Crystal, Space group, Theory, Result
Ni6PtRu, "P4/mmm, no. 123", r2SCAN meta-GGA, Curie temperature 894 K; mean field temperature 1390 K; Curie Weiss temperature 1350 K; magnon bandwidth 1170 meV
VF3, P21/c, r²SCAN+U, Curie temperature 39 K; mean field temperature 64 K; Curie Weiss temperature 64 K; magnon bandwidth 33 meV; spin wave stiffness 29 meV Å²; exchange stiffness 0.46 pJ/m
CsCoCrF6, C2/m, r²SCAN+U, Curie temperature 5.9 K; mean field temperature 19 K; Curie Weiss temperature -30 K
CsF6Pd2, "Fd-3m, no. 227", r2SCAN meta-GGA, Curie temperature 137 K; mean field temperature 237 K; Curie Weiss temperature 237 K; magnon bandwidth 124 meV